Simulation summary

Formula	Space group	Theory	Result
LiSn3	Pm-3m	r²SCAN+rVV10	unit-cell volume (4 atoms) 96.80 Å³
rock-salt ZnO	-	PBEsol+D3	unit-cell volume 75.78 Å³; number of atoms in the cell 8
VFe6Rh	P4/mmm	r²SCAN	unit-cell volume 98.88 Å³; number of formula units Z 1; volume per atom 12.36 Å³
PdMg	P4/mmm	GGA-PBEsol	unit-cell volume 30.97 Å³; number of atoms in the cell 2